Ag2Cr2RhS6 (C2/m) by r2SCAN → mean phonon frequency 222 cm-1, Debye temperature of the mean phonon frequency 425 K, widest phonon gap 7 cm-1, zero point energy 41.2 meV/atom, isochoric specific heat at 298 K 0.398 J/(g K)
InSbO4 (P21/c) by r2SCAN → mean phonon frequency (In) 175 cm-1, mean phonon frequency (Sb) 241 cm-1, mean phonon frequency (O) 465 cm-1
tetragonal Ga2 S2 Se1 (I41md, No. 109) by r2SCAN+rVV10 → mean phonon frequency (Ga) 182 cm-1, mean phonon frequency (Se) 131 cm-1, mean phonon frequency (S) 276 cm-1
CuGePS (R3m) by r2SCAN → mean phonon frequency (Cu) 136 cm-1, mean phonon frequency (Ge) 193 cm-1, mean phonon frequency (P) 309 cm-1, mean phonon frequency (S) 283 cm-1